{"compound": "RuWVTa", "space_group": "P4mm, No. 99", "method": "HSE06", "volume of the conventional unit cell (Z = 1) [Å³]": 60.09, "volume per atom [Å³]": 15.02}
{"compound": "Hf₆C₃O₂N", "space_group": "C2/m, No. 12", "method": "r²SCAN", "volume of the conventional unit cell [Å³]": 291.6, "number of atoms in the cell": 24}